| Compound | Symmetry | Theory | Unit cell volume (Z = 4) [Å³] | Volume per atom [Å³] |
|---|---|---|---|---|
| CuSnBi₂ | I-42d, no. 122 | r²SCAN | 520.4 | 32.52 |